formula & symmetry & theory & remark & mixing energy relative to GeSi₄C and SnSi₄C in the P3m1 structure [meV atom⁻¹] \\
\hline
SnGeSi₈C₂ & Cm, no. 8 & r2SCAN-L & doubtful: it includes the strain energy of another functional's geometry & 9.098 \\